{"formula": "monoclinic KTlPu2Br8", "sg": "P2/m, monoclinic", "xc": "r²SCAN+U", "convex hull distance ΔE_hull [meV atom⁻¹]": 55, "volumetric mass density [g/cm³]": 4.83}
{"formula": "CdHg3S2TeSe", "sg": "Amm2", "xc": "r²SCAN", "a [Å]": 4.353, "unit-cell edge length b [Å]": 8.703, "unit-cell parameter c [Å]": 12.30, "volumetric mass density [g/cm³]": 7.016, "average distance from each atom to its closest neighbor [Å]": 2.620}
{"formula": "F-43m ScAuSn(110) on Ibam Ba2ZnAs2(010)", "xc": "r²SCAN+rVV10", "W_sep [J m-2]": 0.74, "minimum distance across the interface d_min [Å]": 2.70, "interface dipole Δ [eV]": 2.31}
{"formula": "cubic CaScRh4", "sg": "F-43m, cubic", "xc": "r²SCAN", "ε_1 at 633 nm": -16, "imaginary permittivity ε″ at 633 nm": 26}
{"formula": "tetragonal Ba2NiSbN", "sg": "P4/mmm, tetragonal", "xc": "HSE06", "calculated E_g (with SOC) [eV]": 0.00}
{"formula": "monoclinic UCu2P2O10", "sg": "C2/m, monoclinic", "xc": "HSE06", "remark": "doubtful", "electron band mass [m_0]": 2.86}
{"formula": "trigonal RbKPuCl6", "sg": "P-31c, trigonal", "xc": "r²SCAN+rVV10", "ab-plane hole mass [m_0]": 19, "m_h* along c [m_0]": 8.6}
{"formula": "trigonal Mo2AlGe3(0001) slab", "sg": "P3212, trigonal", "xc": "r²SCAN", "E_vac − E_F [eV]": 4.25}
{"formula": "Sc2IrPt", "sg": "P4/mmm", "xc": "r²SCAN", "calculated E_g (with SOC) [eV]": 0.00}
{"formula": "orthorhombic BaTe3S6", "sg": "Cmc21, orthorhombic", "xc": "r²SCAN+rVV10", "convex hull distance ΔE_hull [meV atom⁻¹]": 67, "atomisation energy per atom [eV atom⁻¹]": 3.30, "volumetric mass density [g/cm³]": 4.35, "formation energy per atom including spin-orbit coupling [eV atom⁻¹]": -0.472}
{"formula": "rhombohedral ordered ZnSe0.5S0.5", "sg": "R3m, rhombohedral", "xc": "r²SCAN+rVV10", "volumetric mass density [g/cm³]": 4.81, "decomposition energy ΔE_d (compound minus competing phases) [meV atom⁻¹]": 13, "atomisation energy per atom [eV atom⁻¹]": 3.17}
{"formula": "trigonal NaCaCeBr6", "sg": "P-31c, trigonal", "xc": "r²SCAN+U shifted to the HSE06 gap", "n_o(589 nm)": 1.69, "c-axis refractive index at 589 nm": 1.67}
{"formula": "wurtzite gallium mononitride", "sg": "P63mc, hexagonal", "xc": "r²SCAN", "electron eff. mass (ab plane) [m_0]": 0.20, "electron effective mass along the c axis [m_0]": 0.18, "lab value": "electron mass = 0.2 m_e (wurtzite, in the basal plane, reflectance spectrum), electron mass = 0.2 m_e (along c)"}
{"formula": "tetragonal Mg2ZrRh", "sg": "P4mm, tetragonal", "xc": "r²SCAN", "heat of formation [eV atom⁻¹]": -0.38}
{"formula": "cubic MgNiRuSn", "sg": "F-43m, cubic", "xc": "r²SCAN", "remark": "metallic, and in good metals electrons carry most of the heat", "B/G": 2.42, "longitudinal acoustic velocity [km s⁻¹]": 5.30, "speed of sound (transverse waves) [km s⁻¹]": 2.73, "average acoustic velocity [km s⁻¹]": 3.06, "Θ_D [K]": 370, "κ_ph,min [W/m·K]": 0.99}
{"formula": "3R-WS2", "sg": "R3m", "xc": "HSE06 + SOC", "900 K conductivity-to-relaxation-time ratio (undoped) [×10¹⁸ per Ω m s]": 0.00097}
{"formula": "monoclinic Ta2PtSe2S4", "sg": "C2/m, monoclinic", "xc": "r²SCAN+rVV10", "remark": "metallic, and in good metals electrons carry most of the heat", "B/G": 1.91, "longitudinal acoustic velocity [km s⁻¹]": 3.27, "speed of sound (transverse waves) [km s⁻¹]": 1.82, "average acoustic velocity [km s⁻¹]": 2.02, "Θ_D [K]": 221, "κ_ph,min [W/m·K]": 0.52}
{"formula": "cubic V3Si(110) on top of γ′-Cu3Al(100)", "xc": "r²SCAN+rVV10", "W_sep [J m-2]": 3.76, "minimum distance across the interface d_min [Å]": 2.42, "work function difference (V3Si minus Cu3Al) [eV]": -1.10}
{"formula": "orthorhombic Hf2B3C", "sg": "Imm2, orthorhombic", "xc": "r²SCAN", "maximum first-shell B–neighbour separation r_max [Å]": 1.802}
{"formula": "Al4GeSiTe2", "sg": "I-42m", "case": "wavelength: 193", "xc": "HSE06", "n(193 nm, HSE06)": 1.34, "birefringence at 193 nm from the HSE06 band structure": 0.118}
{"formula": "trigonal Zr3S5Te", "sg": "P3m1, trigonal", "case": "under an applied pressure of 6 GPa", "xc": "rVV10", "softest optical mode frequency at q = 0 (negative if unstable) [cm^-1]": 37.41}
{"formula": "tetragonal La4Pt2O", "sg": "I4/mmm, tetragonal", "xc": "r²SCAN", "density of states at the Fermi energy including spin-orbit interaction [per eV per atom]": 0.73, "cohesive energy with SOC [eV atom⁻¹]": 5.64}
{"formula": "orthorhombic SnB2S4", "sg": "Cccm, orthorhombic", "case": "p-type conduction", "xc": "HSE06 + SOC", "peak thermoelectric power factor per relaxation time at 300 K [×10¹⁰ W/(m K² s)]": 13, "peak thermoelectric power factor per relaxation time at 600 K [×10¹⁰ W/(m K² s)]": 27, "peak thermoelectric power factor per relaxation time at 900 K [×10¹⁰ W/(m K² s)]": 39}
{"formula": "cubic Sr3SnO(110)/chalcopyrite CaGeN2(110) contact", "xc": "r²SCAN+rVV10 with HSE06 band edges", "remark": "this method failed a lab check: a barrier's change between two metals on one substrate", "n-type Schottky barrier height [eV]": 2.03, "p-type Schottky barrier height [eV]": 1.98}
{"formula": "FeP4O12", "sg": "C2/c", "xc": "r²SCAN+U", "electron m* at 5° relative to the a–b plane normal [m_0]": 0.35, "electron effective mass m_e* at 5° from a [m_0]": 9.9}
{"formula": "Y6CoSe5", "sg": "C2/m", "xc": "r²SCAN", "Y-4d N(E_F) per eV per Y atom": 0.58, "Co-3d N(E_F) per eV per Co atom": 0.13, "Se-4p N(E_F) per eV per Se atom": 0.045}
{"formula": "monoclinic Cs2RbGe2Br7", "sg": "C2/m, monoclinic", "case": "Rb-site vacancy (VRb)", "xc": "r²SCAN+rVV10 with HSE06 band edges", "(0/-) thermodynamic transition level above the valence band edge [eV]": 0.01, "(0/-) thermodynamic transition level below the conduction band edge [eV]": 1.76}
{"formula": "ErSi2", "sg": "I41/amd", "xc": "r²SCAN", "width of the hyperbolic region [eV]": 0.00, "average interband ε₂ between 800 and 2500 nm": 52}
{"formula": "monoclinic Y5In", "sg": "Cm, monoclinic", "xc": "r²SCAN", "d_NN(Y–In) [Å]": 3.24, "minimum Y–Y interatomic distance [Å]": 3.36}
{"formula": "tetragonal Pr2Ti2O5S2", "sg": "I4/mmm, tetragonal", "case": "conduction electrons", "xc": "HSE06", "thermopower at 600 K for a doping level of 1e+18 cm⁻³ [μV K⁻¹]": -628, "thermopower at 600 K for a doping level of 1e+19 cm⁻³ [μV K⁻¹]": -430, "thermopower at 600 K for a doping level of 1e+20 cm⁻³ [μV K⁻¹]": -233, "thermopower at 600 K for a doping level of 1e+21 cm⁻³ [μV K⁻¹]": -58}
{"formula": "Hf3Co8Cu", "sg": "R3m", "xc": "r²SCAN", "G [GPa]": 45}
{"formula": "hexagonal NdPdP", "sg": "P63/mmc, hexagonal", "xc": "r²SCAN", "ε_1 at 633 nm": 4.8, "imaginary permittivity ε″ at 633 nm": 19}